Calculated properties

PET-MAD-S 1.6 (machine-learned potential) run on Nb2WTa (Fm-3m, No. 225) finished: lowest ω_opt(Γ) (< 0 if imaginary) = 107.5 1/cm
SevenNet-l3i5 (machine-learned potential) run on hcp Mg, (0001) biaxial strain, ε∥ = +1.5%, ε⊥ = 0 finished: lowest ω_opt(Γ) (< 0 if imaginary) = 110.1 1/cm